Simulation summary

tetragonal PaCm₄O₁₀ in I4/mmm
functional: r2SCAN meta-GGA
total moment μ_tot: 25 μB per formula unit
magnetization: 1.45 T
spin polarization P at the Fermi energy: 100 %

triclinic NaCmCl₄ in P1̄
functional: r²SCAN+rVV10
total moment μ_tot: 0.00 μB per formula unit

tetragonal CuCmOTe in P4/nmm
functional: r2SCAN meta-GGA
total moment μ_tot: 0.00 μB per formula unit

monoclinic CmI₂Br in C2/m
functional: r²SCAN+rVV10
total moment μ_tot: 0.00 μB per formula unit